Computed values

Calculations on NiO (I4/mmm) with SCAN+rVV10 yield a maximum local spin moment of 1.705 μ_B. Experiment gives NiO (rock salt, Fm-3m) an ordered moment of 2 μB (for Ni).
Calculations on GeSb2Se4 (R3m) with r²SCAN+rVV10 shifted to the HSE06 gap yield a n_⊥c (λ = 589 nm) of 5.21 and a n_c(589 nm) of 5.88.
Calculations on an O monovacancy in Ba3As2P4O16 (C2/c) (8f site at (0.18, 0.16, 0.46), most favorable growth conditions for the defect) with r²SCAN with HSE06 band edges (remark: further charges may be stable) yield a charge-state +2 formation energy (E_F at the VB maximum) of -3.14 eV, a charge-state +1 formation energy (E_F at the VB maximum) of -0.39 eV and a charge-state 0 formation energy (E_F at the VB maximum) of 2.35 eV.
With r²SCAN, we obtain for the (11-20) surface of Sr3CaIrO6 (R-3c) a surface energy σ of 0.97 J/m2.
With r²SCAN, we obtain for BaAg4F12 (Im-3m) an imaginary part of the interband dielectric function at 0.5 eV of 8.5, an imaginary part of the interband dielectric function at 0.75 eV of 10, an imaginary part of the interband dielectric function at 1 eV of 8.7, an imaginary part of the interband dielectric function at 1.25 eV of 7.0, an imaginary part of the interband dielectric function at 1.5 eV of 5.7 and an imaginary part of the interband dielectric function at 2 eV of 1.1.
Calculations on C7H5N3OS (P2_1/c) with r²SCAN + SOC yield a valence-band spin splitting of 0.00 meV, a k-linear spin-splitting coefficient of the valence band of 0.00 eV Å, a CB spin splitting of 0.00 meV and a CB spin-splitting coefficient α of 0.00 eV Å.
With r²SCAN, we obtain for BaRhBi (Pnma) a magnetization M of 0.00 μB per atom.
Calculations on MgBeSe2 (Cm) with r²SCAN yield a CBM effective mass of 0.45 m_e.
Calculations on BaAl2Sb2O7 (01-12) (R32) (top layer SbO, then O, from the bulk band edges) with r²SCAN yield a surface electron affinity (EA) of 2.35 eV.
With r²SCAN, we obtain for CaRh3GeSi (P-6m2) a V_zz(Ca) of 1.30 ×10²¹ V/m², an asymmetry parameter of the electric field gradient at Ca of 0.00, a magnitude of the Ca quadrupole coupling constant of 1.28 MHz, a highest pure quadrupole resonance frequency of calcium of 0.274 MHz, a V_zz(Rh) of 5.92 ×10²¹ V/m² and an asymmetry parameter of the electric field gradient at Rh of 0.05.
Calculations on a S monovacancy in ordered ZnSe0.75S0.25 (R3m) with r²SCAN with HSE06 band edges (remark: further charges may be stable) yield a transition level (2+/0) above E_v of 1.28 eV, a transition level (2+/0) below E_c of 1.20 eV, a transition level (0/2−) above E_v of 2.27 eV and a transition level (0/2−) below E_c of 0.20 eV.
With r²SCAN, we obtain for Zr6Pd7Ga16 (Fm-3m) a 4p-projected electron count per Ga site in the occupied bands of 2.2 and a mean energy of the filled gallium 4p states measured from the Fermi level of -3.92 eV.